Calculated properties

With r2SCAN with the coupling to phonons, we obtain for Sc<sub>3</sub>AlN<sub>2</sub> (scandium aluminum nitride) (space group P6<sub>3</sub>/mmc, no. 194) a Sommerfeld coefficient γ (r2SCAN, SOC-corrected where applicable) of 7.48 mJ/(mol K²).
Calculations on Pm-3m SrTiO<sub>3</sub>(110) covered by F-43m GaN(110) with r2SCAN+rVV10 yield a work per unit area to separate the interface into two free surfaces of 1.52 J/m², a closest atomic contact across the interface of 1.85 Å and an interfacial dipole shift of 0.87 eV.